{"formula": "Be2C", "sg": "Fm-3m", "case": "+0.8% biaxial strain in the (001) plane", "xc": "PBEsol on HSE06 bands with spin–orbit coupling", "remark": "doubtful", "μ_e,⊥(300 K) along the strain-plane normal [cm²/Vs]": 962.9}